DFT results

## Fe2Se3O12 (P21/c)
r²SCAN results
remark: not the ground state
volume per atom: 13.5 Å³ per atom